Calculated properties

Calculations on HgNiSe₂ (C2/m, no. 12) with r2SCAN+rVV10 yield a unit cell volume of 172.2 Å³ and a number of formula units Z of 2.
Calculations on V₃As₂Se₃ (P1, no. 1) with HSE06+D3 yield a unit cell volume (Z = 2) of 307.5 Å³.
Calculations on LuRh₃B₂ (P6/mmm, no. 191) with r2SCAN yield a volume of the conventional unit cell (Z = 1) of 77.16 Å³.
Calculations on Mn₄TiS₈ (R3̄m, no. 166) with r2SCAN yield a unit cell volume (hexagonal axes, 39 atoms) of 726.2 Å³.
With r2SCAN, we obtain for Na₃InCl₄ (R3m, no. 160) a unit cell volume (hexagonal axes) of 609.8 Å³ and a number of atoms in the cell of 24.
With r2SCAN+U, we obtain for Sr16YCo7Nb8O48 (Fm-3m) a conventional cell volume of 3866 Å³ and a number of formula units Z of 4.
Calculations on Ba2Pt (P-3m1) with r2SCAN+rVV10 yield a unit cell volume of 133.9 Å³ and a number of atoms in the cell of 3.
With r2SCAN, we obtain for Ba₈Sr₂Au₃WO₁₆ (P4̄m2, no. 115) a conventional cell volume (Z = 1) of 525.9 Å³.
With PET-OMAD-S+D3(BJ) (machine-learned potential), we obtain for In₄GeBi₂Te (I4̄2m, no. 121) a cell volume (Z = 2) of 539.3 Å³.
Calculations on KZr₂AsTe₂ (P6₃/mmc, no. 194) with r2SCAN yield a unit-cell volume (12 atoms) of 327.8 Å³ and a volume per atom of 27.32 Å³.
Calculations on Ge₂C (I4/mmm, no. 139) with optB88-vdW yield a unit cell volume of 98.47 Å³, a number of formula units Z of 2 and a volume per atom of 16.41 Å³.
With LDA, we obtain for ordered W₀.₅Mo₀.₅C (Pmm2, no. 25) a volume of the unit cell (4 atoms) of 40.45 Å³.